| Compound | Space group | System | Method | Remark | Result |
|---|---|---|---|---|---|
| PmRa2SbO6 | No. 225 | - | DFT-r2SCAN | 4f levels left out | E_above_hull 0.0 meV atom⁻¹; mass density 8.38 g/cm^3; E_form (SOC) -2.809 eV per atom |
| Tl2MgH4 | I4/mmm | - | DFT-PBEsol | without LO-TO splitting | highest optical phonon frequency at Γ 1268 cm-1 |
| NaLiHSiB3O8 | P21/c | - | DFT-r2SCAN | - | Si-site V_zz 0.30 ×10²¹ V/m²; quadrupole asymmetry parameter for silicon 0.53 |
| Al5InAs4P2 | No. 156 | P = 6 GPa | DFT-r2SCAN | - | volume per atom 21 Å³/atom |
| Ba3Cu2AgO6 | C2/m | - | MS-B86bl | - | DOS near E_F (about ±0.4 eV) 0.172 states/eV per atom |
| Ba4Si2Te5Se3 | P1 | - | r2SCAN+rVV10 and r2SCAN | - | Raman shift of the strongest line 177 cm-1; area fraction of the most intense Raman line in per cent 25; scattering efficiency of the strongest Raman line 1200 ×10⁻⁹ per cm per sr; summed Raman efficiency ΣS_i (all peaks) 4900 ×10⁻⁹ per cm per sr; orientationally averaged clamped-ion permittivity 5.97 |
| Au4Ti | No. 87 | - | EAM (force field) | - | volume per atom 17 Å³/atom |
| BaAgIn2 | R-3m | - | DFT-r2SCAN | - | reflectance (λ = 450 nm) 42 %; reflectance (λ = 550 nm) 40 %; reflectance (λ = 633 nm) 45 %; reflectance (λ = 650 nm) 46 % |
| Cu2PdTe6 | P-31m | - | r2SCAN+rVV10 | - | Cu 3d contribution to N(E_F) in states per eV per Cu atom 0.21; Pd 4d contribution to N(E_F) in states per eV per Pd atom 0.23; Te 5s contribution to N(E_F) in states per eV per Te atom 0.022; Te 5p contribution to N(E_F) in states per eV per Te atom 0.56 |
| silicon monotelluride (SiTe) | No. 164 | - | r2SCAN+rVV10 | - | relaxation strain of the exfoliated layer -1.6 %; center-to-center distance between adjacent layers in the bulk 4.00 Å; min. interlayer contact length 2.70 Å |
| SnGaCa2 | No. 38 | - | DFT-r2SCAN | - | mass density 3.95 g/cm^3; energy above the lowest-energy combination of other phases 20 meV atom⁻¹; E_coh 3.24 eV per atom; Fermi-level density of states 0.37 per eV per atom |
| tetragonal indium monotelluride | - | (110) surface plane | DFT-r2SCAN | - | E_vac − E_VBM 4.4 eV |
| AlGa4N3Sb2 | No. 160 | - | DFT-r2SCAN | - | calculated energy band gap 0.0 eV |
| Sn3Mg2La2 | No. 12 | 119Sn Mössbauer spectrum | DFT-r2SCAN | - | mean isomer shift δ with respect to CaSnO3 or SnO2 1.98 mm/s |
| Mn4VHf | No. 160 | - | DFT-r2SCAN | - | Hf-site V_zz -5.45 ×10²¹ V/m²; quadrupole asymmetry parameter for hafnium 0.00; magnitude of the Hf quadrupole coupling constant 444 MHz; highest Hf NQR frequency 95.2 MHz; V-site V_zz -0.35 ×10²¹ V/m²; quadrupole asymmetry parameter for vanadium 0.00 |
| YP(100) (Fm-3m) on Ta3N5(001) (Cmcm) | - | - | r2SCAN+rVV10 | - | shortest distance across the interface 2.44 Å; dipole-induced potential shift at the interface 0.16 eV |
| HfZnCa2S5 | No. 36 | - | DFT-r2SCAN | - | phonon cutoff frequency 365 cm-1; highest LO phonon frequency at Γ 363 cm-1; average phonon frequency 196 cm-1; Debye temperature from the mean phonon frequency 376 K; width of the largest phonon bandgap 0 cm-1; phonon zero-point energy E_ZP 36.5 meV atom⁻¹ |
| PtGeSe | Pca21 | at 600 K | DFT-r2SCAN | - | frequency at 50% cumulative lattice thermal conductivity 58 cm-1; frequency at 90% cumulative lattice thermal conductivity 109 cm-1 |
| In2LiAsSe2 | No. 119 | - | DFT-r2SCAN | - | non-SOC r2SCAN band gap 1.09 eV |
| In3Rh4Ti | No. 139 | - | DFT-r2SCAN | - | mass density 10.44 g/cm^3; energy above the lowest-energy combination of other phases 1 meV atom⁻¹; E_coh 4.85 eV per atom; Fermi-level density of states 0.47 per eV per atom |
| ullmannite-type IrSbSe | - | - | DFT-r2SCAN | signs depend on the cell's orientation | Pockels coefficient r41 0.10 pm/V |
| AlInZnF6 | No. 74 | - | DFT-r2SCAN | has imaginary modes; without LO-TO splitting | highest optical phonon frequency at Γ 629 cm-1 |
| Mo2RhCsO8 | No. 164 | - | DFT-r2SCAN | - | minimum molybdenum–oxygen bond distance d_min 1.72 Å; minimum rhodium–oxygen bond distance d_min 1.98 Å; minimum cesium–oxygen bond distance d_min 3.26 Å |
| V4Zr4SiGe3 | No. 107 | - | PET-MAD-S 1.6 (machine-learned potential) | - | bulk modulus K 135 GPa |